Simulation summary

Q: What does r2SCAN give for NiRuIr2 [I4/mmm, tetragonal]?
A: The ρ is 17.11 g/cm^3, the energy relative to competing phases is 64 meV/atom, the cohesion energy is 6.27 eV/atom and the total density of states (TDOS) at EF is 1.06 per eV per atom.

Q: What does r2SCAN+rVV10 give for Ni2MnI2 [P-3m1, trigonal]?
A: The ρ is 6.57 g/cm^3, the energy relative to competing phases is 493 meV/atom and the cohesion energy is 3.23 eV/atom.

Task: estimate the PBE result for CuGaI4 [I-4, tetragonal].
Answer: ρ 4.28 g/cm^3, energy relative to competing phases -30 meV/atom and cohesion energy 2.31 eV/atom

Task: estimate the r2SCAN+rVV10 result for LiCdBSe3 [P2_1, monoclinic].
Answer: ρ 4.45 g/cm^3, energy relative to competing phases 78 meV/atom and cohesion energy 3.51 eV/atom

Q: What does r2SCAN+D4 give for La2O(IO3)(IO4) [Pca2_1, orthorhombic]?
A: The ρ is 5.90 g/cm^3 and the energy relative to competing phases is 39 meV/atom.

Q: What does r2SCAN+rVV10 give for Ag2Te3 [C2]?
A: The ρ is 7.04 g/cm^3, the energy relative to competing phases is 26 meV/atom and the cohesion energy is 2.79 eV/atom.

Task: estimate the r2SCAN result for Ag3P2Te [P2_1/c, monoclinic].
Answer: ρ 6.43 g/cm^3, energy relative to competing phases 32 meV/atom and cohesion energy 2.99 eV/atom

Q: What does r2SCAN give for Ir2Zn2In [I4/mmm, tetragonal]?
A: The ρ is 14.11 g/cm^3, the cohesion energy is 4.15 eV/atom and the total density of states (TDOS) at EF is 0.17 per eV per atom.

Task: estimate the r2SCAN+rVV10 result for Y8B9F8 [Amm2].
Answer: ρ 4.81 g/cm^3, energy relative to competing phases 42 meV/atom, cohesion energy 6.19 eV/atom and total density of states (TDOS) at EF 0.21 per eV per atom

Q: What does r2SCAN give for SrZnGe [P6_3/mmc, hexagonal]?
A: The ρ is 5.08 g/cm^3, the energy relative to competing phases is 15 meV/atom, the cohesion energy is 3.00 eV/atom and the total density of states (TDOS) at EF is 0.23 per eV per atom.

Q: What does r2SCAN give for TaOsIrBe [F-43m, cubic]?
A: The ρ is 17.08 g/cm^3, the cohesion energy is 7.26 eV/atom and the total density of states (TDOS) at EF is 0.01 per eV per atom.

Q: What does r2SCAN give for Al2Ti2O7 [C2/m, monoclinic]?
A: The ρ is 3.79 g/cm^3, the energy relative to competing phases is 25 meV/atom and the cohesion energy is 6.61 eV/atom.

Q: What does r2SCAN give for scheelite-type NaTcO4?
A: The ρ is 3.74 g/cm^3 and the cohesion energy is 4.89 eV/atom.

Task: estimate the r2SCAN+D4 result for (C4H8S2)(C2I2) [C2/m, monoclinic].
Answer: ρ 2.41 g/cm^3 and energy relative to competing phases 274 meV/atom

Q: What does r2SCAN+U give for Pr2Mn2O7 [Fd-3m]?
A: The ρ is 6.24 g/cm^3 and the energy relative to competing phases is 41 meV/atom.

Task: estimate the r2SCAN+D4 result for SOF2 [P2_1, monoclinic].
Answer: ρ 2.30 g/cm^3 and energy relative to competing phases -33 meV/atom

Task: estimate the r2SCAN result for LaVGe [P4/nmm].
Answer: ρ 6.15 g/cm^3, cohesion energy 4.72 eV/atom and total density of states (TDOS) at EF 0.303 per eV per atom

Experiment gives AgSbTe2 (Fm-3m) a density of 7.12 g/cm³ (X-ray density).
Q: What does r2SCAN give for AgSbTe2 [Fd-3m]?
A: The ρ is 7.08 g/cm^3, the energy relative to competing phases is 18 meV/atom, the cohesion energy is 2.58 eV/atom and the total density of states (TDOS) at EF is 0.18 per eV per atom.

Q: What does PBE give for Li2La2Sb3As [I4mm, tetragonal]?
A: The ρ is 5.95 g/cm^3, the energy relative to competing phases is 18 meV/atom, the cohesion energy is 3.78 eV/atom and the total density of states (TDOS) at EF is 0.18 per eV per atom.

Q: What does PBEsol give for MoRu2Al [Fm-3m, cubic]?
A: The ρ is 9.724 g/cm^3, the ⟨dNN⟩ is 2.622 angstrom, the lattice parameter a is 6.055 angstrom and the ⟨dNN⟩ (Mo site, 8-fold coordination) is 2.622 angstrom.

Task: estimate the PBE result for Sc2GaC [P6_3/mmc, hexagonal].
Answer: ρ 4.10 g/cm^3, energy relative to competing phases 57 meV/atom, cohesion energy 5.22 eV/atom and total density of states (TDOS) at EF 0.63 per eV per atom

Task: estimate the r2SCAN result for Th3AlSi3H2 [P-62m, hexagonal].
Answer: ρ 7.35 g/cm^3, energy relative to competing phases 69 meV/atom, cohesion energy 5.06 eV/atom and total density of states (TDOS) at EF 0.37 per eV per atom

Task: estimate the r2SCAN result for Zr5FeSb3 [P6_3/mcm, hexagonal].
Answer: ρ 7.76 g/cm^3, cohesion energy 5.22 eV/atom and total density of states (TDOS) at EF 0.56 per eV per atom

Q: What does r2SCAN give for Sc4Fe2Si3B [Cm]?
A: The ρ is 4.12 g/cm^3, the cohesion energy is 5.16 eV/atom and the total density of states (TDOS) at EF is 0.30 per eV per atom.